Simulation summary

orthorhombic Ba2 O5 Tl2 (Ima2) (ε$_{biax}$ = +2.4% in the (001) plane) was studied in DFT (r2SCAN), where its d$_{max}$ from Ba to its first coordination shell equals 2.998 Å and its ε$_{zz}$ (z normal to the (001) plane) equals -2.313 %.
triclinic C$_{12}$H$_{21}$ClO$_3$Sn$_2$ (P-1) was studied in r2SCAN+rVV10, where its effective mass of holes at 18° to the b-axis equals 18 m_e and its hole effective mass at 13 degrees from the crystallographic a direction equals 48 m_e.
the PtAl$_2$/O-terminated diamond(100) metal-semiconductor junction was studied in DFT (r2SCAN), where its areal energy density of the interface equals -2.68 J/m2.
monoclinic SrCl$_2$·2H$_2$O (C2/c) was studied in r2SCAN+rVV10, where its percent a-axis strain at 1% volumetric strain equals 0.73, its relative change in lattice constant b (%) for a volume expansion of 1% equals 0.24 and its percent expansion of the c axis for 1% volume expansion equals 0.15.
Within r2SCAN with HSE06 band edges, Nb vacancy in Sr2AlNbO6 (Fm-3m) is found to have an acceptor ionization energy (0/-1) of 1.49 eV and a (0/-1) level's depth below the conduction band minimum of 3.03 eV.
Within DFT (r2SCAN), tetragonal Ba3 O6 Y2 (I4/mmm) is found to have a crystal density of 5.54 g cm⁻³, a ΔE vs. competing phases of 48 meV atom⁻¹ and an atomization energy per atom of 6.09 eV per atom.
monoclinic Al1 Au2 Hg1 Sc4 (C2/m) was studied in DFT (r2SCAN), where its lattice parameter along the a axis equals 8.297 Å, its unit-cell edge length b equals 4.802 Å, its c-axis lattice parameter equals 8.492 Å, its crystal density equals 8.317 g cm⁻³, its mean distance to the closest neighbouring atom equals 2.862 Å and its mean separation ⟨d⟩ between gold and its 14 closest neighbors equals 3.168 Å.
Within SevenNet-l3i5 (machine-learned potential), monoclinic Cd1 Hg1 Mg2 Te5 Zn1 (Cm) is found to have a lowest optical-branch frequency at the BZ center (negative for an imaginary mode) of 24.25 cm^-1.
orthorhombic F2 O1 Ru1 (Immm) was studied in r2SCAN+rVV10, where its energy above the hull (EAH) equals 32 meV atom⁻¹, its atomization energy per atom equals 4.48 eV per atom and its crystal density equals 5.40 g cm⁻³.
triclinic Ba2 F7 Mo1 (P1) was studied in r2SCAN+U, where its crystal density equals 5.16 g cm⁻³.
tetragonal Al1 Ga1 Y2 (P4/mmm) was studied in MS1, where its formation energy per atom equals -0.53 eV per atom.
Within r2SCAN+rVV10, rhombohedral Al1 Mo1 S5 Zr1 (R3m) is found to have a theoretical E$_g$ of 0.00 eV.
Electrons in triclinic S3 Si1 Tl2 (P-1) was studied in HSE06 + SOC, where its maximum power factor per unit relaxation time (PF/τ) at 300 K equals 16 ×10¹⁰ W/(m K² s), its maximum power factor per unit relaxation time (PF/τ) at 600 K equals 31 ×10¹⁰ W/(m K² s) and its maximum power factor per unit relaxation time (PF/τ) at 900 K equals 41 ×10¹⁰ W/(m K² s).
Ca(SCN)2·2H2O (Pnma) was studied in r2SCAN+rVV10, where its first-neighbor distance r(O–H) equals 0.98 Å, its first-neighbor distance r(C–N) equals 1.17 Å, its first-neighbor distance r(C–S) equals 1.63 Å and its first-neighbor distance r(Ca–N) equals 2.37 Å.
Within M06-HF, rhombohedral Al2 K1 O6 Ta1 (R-3) is found to have a theoretical E$_g$ of 12.81 eV.
Within HSE06 + SOC, rhombohedral In$_4$SnS$_8$ (stannum indium sulfide) (R3m) is found to have a thermoelectric power of the undoped crystal parallel to the a axis at 900 K of -585 uV/K and an intrinsic S$_{cc}$(900 K) of -540 uV/K.
Electrons in tetragonal F1 Ho1 S1 (P4/nmm) was studied in hybrid DFT (HSE06), where its maximum power factor per unit relaxation time (PF/τ) at 300 K equals 3.0 ×10¹⁰ W/(m K² s), its maximum power factor per unit relaxation time (PF/τ) at 600 K equals 8.4 ×10¹⁰ W/(m K² s) and its maximum power factor per unit relaxation time (PF/τ) at 900 K equals 15 ×10¹⁰ W/(m K² s).
Within DFT (r2SCAN), Rb8Tl11 (R-3c) is found to have a DOS at the Fermi level of 0.22 per eV per atom.
rhombohedral Fe3 Mn1 Ti2 (R-3m) was studied in DFT (r2SCAN), where its ε″ (interband, 0.5 eV) equals 48, its ε″ (interband, 0.75 eV) equals 58, its ε″ (interband, 1 eV) equals 39, its ε″ (interband, 1.25 eV) equals 34, its ε″ (interband, 1.5 eV) equals 38 and its ε″ (interband, 2 eV) equals 32.
Within r2SCAN+U, denningite-type CuMnTe$_4$O$_{10}$ is found to have a theoretical hydrostatic deformation potential of the lowest direct gap (dE/d ln V) of -0.88 eV, a logarithmic derivative of the magnetic moment with respect to volume of 0.03 and a bulk modulus under hydrostatic loading of 49.4 GPa.
monoclinic Rh1 S4 (P2$_1$/c) was studied in r2SCAN+rVV10, where its shear modulus equals 16.7 GPa, its Young's modulus E equals 43.8 GPa, its Poisson's ratio ν equals 0.31, its crystal density equals 4.01 g cm⁻³, its bulk modulus under hydrostatic loading equals 33.2 GPa and its A$_U$ equals 9.7.
Within hybrid DFT (HSE06), a (110) slab of orthorhombic Ba1 F4 H2 O2 Te1 (Pmn2$_1$) (terminated by half a plane of H$_2$F$_2$ over F, from the bulk band edges) is found to have a surface ionization energy of 7.52 eV.
Within DFT (r2SCAN), CsKCd2As2 (P4mm) is found to have a hole conductivity effective mass (directional harmonic mean) of 0.448 m_e.
Within DFT (r2SCAN), monoclinic Mo3 Nb2 Ti2 (C2/m) (remark: metallic, and in good metals electrons carry most of the heat) is found to have a B/G ratio of 3.27, a longitudinal elastic wave velocity (v$_l$) of 5.70 km s⁻¹, a transverse sound velocity of 2.66 km s⁻¹, a v$_m$ of 2.99 km s⁻¹, a θ$_D$ of 350 K and a minimum lattice thermal conductivity κ$_{min}$ of 0.95 W/(m K).
Within hybrid DFT (HSE06), cubic Cr4 Ga1 Se8 (F-43m) is found to have a theoretical E$_g$ (one spin channel) of 0.89 eV.
Within DFT (r2SCAN), β-copper gallium oxide (remark: signs depend on the cell's orientation) is found to have a piezoelectric coefficient e15 of -0.24 C/m2, a piezoelectric coefficient e24 of 0.20 C/m2, a piezoelectric coefficient e31 of 1.37 C/m2, a piezoelectric coefficient e32 of 1.36 C/m2 and a piezoelectric coefficient e33 of 1.36 C/m2.
FeRh6Al (C2/m) was studied in DFT (r2SCAN), where its formation energy per atom equals -0.30 eV per atom.
A (110) slab of cubic Ba1 Mg3 (Fm-3m) (thickness t = 5.5 Å) was studied in vdW-DF-cx (remark: doubtful), where its density of states N(E) averaged over approximately E$_F$ ± 0.2 eV equals 1.007 states/eV per atom.
ScV5Si5 (C2/m) was studied in DFT (r2SCAN), where its crystal density equals 4.88 g cm⁻³.
In the lab, Sr2MnReO6 (P21/c) shows a saturation moment per atom of 0.28 μB (double perovskite, 4.2 K, at 5 T). Within r2SCAN+U, Sr2MnReO6 (P21/c) is found to have a net spin moment of 0.40 Bohr magnetons per atom.
Within DFT (r2SCAN), monoclinic Ni1 Ru1 Si2 (P2$_1$) is found to have a real part of the relative permittivity at 633 nm of 18 and an optical dielectric constant (imaginary part, 633 nm) of 14.
Within DFT (r2SCAN), ScRh2Ge (I4/mmm) is found to have an ε″ (interband, 3 eV) of 16 and an ε″ (interband, 5 eV) of 13.